First-principles data

At the DFT-r2SCAN level, tetragonal Y₂AgAu (P4/mmm) shows a ΔE_hull of 12 meV per atom, a cohesive energy of 4.26 eV atom⁻¹, a Fermi-level density of states of 0.56 per eV per atom, a bare linear specific-heat coefficient γb of 5.32 mJ/(mol K²), a density of 8.58 g cm⁻³ and a SOC-corrected formation energy of -0.646 eV atom⁻¹.
At the DFT-r2SCAN level, cubic MgNbNi₂ (Fm3̄m) shows a ΔE_hull of 84 meV per atom, a cohesive energy of 4.48 eV atom⁻¹, a Fermi-level density of states of 0.94 per eV per atom, a bare linear specific-heat coefficient γb of 8.84 mJ/(mol K²) and a density of 7.02 g cm⁻³.
According to DFT-r2SCAN, bulk NiSb₃ has a reaction volume change ΔV/V0 (elements → compound) of -7.99 %, a heat of formation of -50.4 kJ/mol and an E(compound) − E(competing phases) of 6.0 kJ/mol.
According to DFT-r2SCAN, hexagonal YbPt₃Ga₂ (P6/mmm) has a ΔE_hull of 3 meV per atom, a cohesive energy of 5.08 eV atom⁻¹, a Fermi-level density of states of 0.46 per eV per atom, a bare linear specific-heat coefficient γb of 6.42 mJ/(mol K²), a density of 14.08 g cm⁻³ and a SOC-corrected formation energy of -0.926 eV atom⁻¹.
According to DFT-r2SCAN, Pa2PuO6 (P-3m1) has a ΔE_hull of 3 meV per atom, a cohesive energy of 7.54 eV atom⁻¹, a Fermi-level density of states of 0.39 per eV per atom, a bare linear specific-heat coefficient γb of 8.28 mJ/(mol K²), a density of 10.88 g cm⁻³ and a SOC-corrected formation energy of -3.874 eV atom⁻¹.
According to PBEsol+DMFT, rhombohedral Ti₄C₃Sn (R3̄m) has an electronic heat capacity coefficient of 9.000 mJ/(mol K²).
According to DFT-r2SCAN, orthorhombic PtSiSb (Pbca) has a vib. entropy (50 K) of 8.1 J/(mol K), a vib. entropy (100 K) of 29.4 J/(mol K), a vib. entropy (200 K) of 66.0 J/(mol K), a vib. entropy (298 K) of 92.1 J/(mol K), a vib. entropy (600 K) of 141.6 J/(mol K) and a vib. entropy (1000 K) of 179.4 J/(mol K).
According to DFT-r2SCAN, monoclinic Gd₂W₃O₁₂ (C2/c) has a heat capacity at constant volume (50 K) of 70 J/(mol K), a heat capacity at constant volume (100 K) of 153 J/(mol K), a heat capacity at constant volume (200 K) of 257 J/(mol K), a heat capacity at constant volume (298 K) of 314 J/(mol K), a heat capacity at constant volume (600 K) of 386 J/(mol K) and a heat capacity at constant volume (1000 K) of 410 J/(mol K).
At the r²SCAN+rVV10 level, amorphous Si61Al15Mg13B11 oxynitride with 45% N (remark: a learned potential made the glass) shows a S_vib(300 K) of 1.47 k_B per atom and an E_ZPE of 105 meV per atom.
According to PBEsol+DMFT, orthorhombic LaNi₂Al₅ (Immm) has an electronic heat capacity coefficient of 6.952 mJ/(mol K²).
At the r²SCAN+rVV10 level, Ga₀.₂Ge₀.₅S₀.₃ glass (remark: a learned potential made the glass) shows a S_vib(300 K) of 3.90 k_B per atom and an E_ZPE of 35.6 meV per atom.
According to DFT-r2SCAN, monoclinic ZrTi₂NiPd₃As₄ (Pm) has a ΔE_hull of 35 meV per atom, a cohesive energy of 4.73 eV atom⁻¹, a Fermi-level density of states of 0.17 per eV per atom, a bare linear specific-heat coefficient γb of 4.4 mJ/(mol K²) and a density of 7.85 g cm⁻³.